Calculated properties

HSE gives the H_i-Ge_La complex in A-lanthanum(III) oxide (remark: some electrons of Ge_La–H_i(-3) may be the host's own; the host may rearrange around Ge_La–H_i(-3)) an association energy for Ge_La^2- + H_i^- → (Ge_La–H_i)^3- (positive if bound) of -0.23 eV.
r²SCAN+U gives Li2CoW2O8 [P-1] a Vzz(Li) of -0.054 ×10²¹ V/m², an EFG asymmetry (Li) of 0.94, an absolute value of the nuclear quadrupole coupling constant of lithium of 0.052 MHz, a highest nuclear quadrupole resonance frequency of lithium of 0.029 MHz, a Vzz(Co) of 9.78 ×10²¹ V/m² and an EFG asymmetry (Co) of 0.07.
PET-OMat-S (machine-learned potential) gives WV2C3 [Amm2] a bulk modulus K of 332 GPa.
PBEsol+DMFT gives Sr2CoPdN [P4/mmm, #123] a theoretical electronic band gap of 0.00 eV.
vdW-DF2 predicts that FeNi5 [C2/m, #12] has a mean density of states in a window of roughly ±0.2 eV centred on EF of 1.039 states/eV per atom, a spin polarization around the Fermi energy of -67.78 % and a max. atomic spin moment ms of 2.555 μ_B.
r²SCAN predicts that W5Si3 [I4/mcm] (at 600 K) has a phonon frequency below which 50% of the heat is carried of 74 cm^-1 and a phonon frequency below which 90% of the heat is carried of 176 cm^-1.
r²SCAN+rVV10 shifted to the HSE06 gap gives CsRbTlSb [Imm2] a static refractive index n(0) of 3.30, an ion-clamped dielectric constant of 10.9, a n at 589 nm of 2.74, a birefringence Δn at long wavelengths of 1.050, a Δn at 589 nm of 1.490 and a direct absorption onset at α = 1 μm⁻¹ of 0.96 eV.
r²SCAN+rVV10 gives Rb3AgNp2S6 [C2/m, #12] an E_hull of 41 meV per atom, a cohesive energy of 4.37 eV/atom, a crystal density of 5.29 g cm⁻³ and a formation energy per atom including spin-orbit coupling of -1.539 eV/atom.
r²SCAN predicts that the (102) surface of SrNiC2 [Amm2] (ending in Ni over Sr) has a work function φ of 2.81 eV.
r²SCAN+U and HSE06 predicts that ZnCr2SnO6 [R3] has a largest squared electromechanical coupling factor for thickness-shear vibration of 1.9 %, a largest effective e31 of a substrate-clamped film of 0.61 C/m² and a highest figure of merit for piezoelectric energy harvesting of 3.4 GPa.
GGA-PBEsol predicts that Ag2AlBSe4 [I-4, #82] (remark: doubtful) has a relative permittivity εr (electronic contribution, averaged over directions) of 8.363 and a long-wavelength refractive index n∞ averaged over polarisation directions of 2.892.
r²SCAN+U predicts that ZnScCrO4 [Imma] has a per-axis rms displacement of Zn atoms from equilibrium at 298 K of 0.073 Å, a per-axis rms displacement of Sc atoms from equilibrium at 298 K of 0.066 Å, a per-axis rms displacement of Cr atoms from equilibrium at 298 K of 0.058 Å and a per-axis rms displacement of O atoms from equilibrium at 298 K of 0.068 Å.
r²SCAN gives Mg5Pt6Sb [Immm] a heat of formation of -0.79 eV/atom.
r²SCAN gives Sr2ZnBN3 [P4/mmm, #123] a mean density of states in a window of roughly ±0.2 eV centred on EF of 0.072 states/eV per atom.
r²SCAN+rVV10 gives a vertical BiClTe/TeO2 heterostructure of monolayers an interlayer binding energy per unit area of 12.7 meV Å⁻² and an interlayer separation of 3.26 Å.
r²SCAN gives RbTlO2 [R-3m] a splitting of the top two valence bands of 0.00 eV.